{"formula": "NbPt8", "sg": "I4/mmm", "xc": "rev-vdW-DF2", "remark": "doubtful: it includes the strain energy of another functional's geometry", "formation enthalpy [eV/atom]": -0.39}
{"formula": "AlCdCuS3", "sg": "Cm", "xc": "r2SCAN meta-GGA", "formation enthalpy [eV/atom]": -0.89}